Al7Y2NaC7 (P-3m1, no. 164) | DFT (r2SCAN) | unit cell volume (34 atoms): 435.2 Å³ | volume per atom: 12.80 Å³
Ag2GeS3 (Cmc21, no. 36) | HSE06+D3 | unit cell volume (24 atoms): 516.7 Å³ | volume per atom: 21.53 Å³
AuCu3-type Sn3La | DFT (PBEsol) | unit cell volume: 105.9 Å³ | number of atoms in the cell: 4 | volume per atom: 26.48 Å³
Al2Ga2N3Sb (P3m1, no. 156) | DFT (PBE) | unit cell volume (Z = 1): 121.2 Å³
rock-salt ZrN (Fm-3m, no. 225) | DFT (r2SCAN) | unit cell volume: 96.48 Å³ | number of atoms in the cell: 8
ordered Ge0.5Si0.5S2 (I-4, no. 82) | PBEsol+D3(BJ) (remark: doubtful: it relaxed to a cell whose proportions differ from the given one's by over 8%) | unit cell volume: 249.6 Å³ | number of atoms in the cell: 12
bcc Nb | DFT (PBEsol) | unit cell volume: 34.94 Å³ | number of atoms in the cell: 2 | volume per atom: 17.47 Å³
K2Ge2O5 (P1, no. 1) | DFT (r2SCAN) | unit cell volume (18 atoms): 313.6 Å³
PdK2F6 (Fm-3m, no. 225) | DFT (PBEsol) | unit cell volume (36 atoms): 558.9 Å³
Al2Ga7 (P-31m, no. 162) | DFT (r2SCAN) | unit cell volume: 155.4 Å³ | number of atoms in the cell: 9 | volume per atom: 17.27 Å³
orthorhombic Cu3Ge | DFT (r2SCAN) | unit cell volume: 98.96 Å³ | number of formula units Z: 2
Ag5ZrSb (P4/mmm, no. 123) | hybrid DFT (HSE06) | unit cell volume (Z = 1): 146.4 Å³